Calculated properties

crystal; symmetry; theory; result
NbRhPtCu; I-4m2; SevenNet-0 (machine-learned potential); "unit-cell volume 119.3 Å³; number of atoms in the cell 8"
monoclinic Tl2Cd2TeO6; C2/m, monoclinic; r2SCAN+rVV10; unit-cell volume (Z = 2) 358.4 Å³
triclinic Na3BiCdO5; P-1, triclinic; DFT-r2SCAN; unit-cell volume (Z = 2) 254.6 Å³
hexagonal Hf5Al; P-62m, hexagonal; revTPSS; "unit-cell volume 123.6 Å³; number of formula units Z 1"
rhombohedral Dy4Ni9Si4P; R-3m, rhombohedral; DFT-PBE; unit-cell volume (hexagonal axes, Z = 3) 774.9 Å³
rhombohedral Hf3SSe5; R3, rhombohedral; r2SCAN+D3(BJ); "unit-cell volume (hexagonal axes) 669.6 Å³; number of formula units Z 3; volume per atom 24.80 Å³"
hexagonal MgV64Si31C32; P-6m2, hexagonal; DFT-r2SCAN; unit-cell volume (128 atoms) 1435 Å³
tetragonal KAgTe; P4/nmm, tetragonal; BEEF-vdW; "unit-cell volume (Z = 2) 194.6 Å³; volume per atom 32.43 Å³"
tetragonal Cd2HgSTe2; I-4m2, tetragonal; DFT (LDA); "unit-cell volume 360.9 Å³; number of formula units Z 2; volume per atom 30.07 Å³"
tetragonal ZnAl14P16; I-42m, tetragonal; DFT-r2SCAN; "unit-cell volume (62 atoms) 1250 Å³; volume per atom 20.16 Å³"
tetragonal ErH2(BH4); I4/mmm, tetragonal; r2SCAN+rVV10; "unit-cell volume (32 atoms) 281.0 Å³; volume per atom 8.780 Å³"
tetragonal NaInTe2; I4/mcm, tetragonal; vdW-DF3-opt2; "unit-cell volume (16 atoms) 490.4 Å³; volume per atom 30.65 Å³"
trigonal SrScAu2Ga2; P-3m1, trigonal; DFT-PBEsol; "unit-cell volume 126.4 Å³; number of atoms in the cell 6"
tetragonal Ga4NAs2Sb; I-4, tetragonal; DFT-PBEsol; "unit-cell volume 327.3 Å³; number of atoms in the cell 16"
CsPSe3; Pbcm; r2SCAN+rVV10; "unit-cell volume 652.0 Å³; number of formula units Z 4; volume per atom 32.60 Å³"
tetragonal MnNiRh6; P4/mmm, tetragonal; DFT-r2SCAN; "unit-cell volume 107.1 Å³; number of atoms in the cell 8"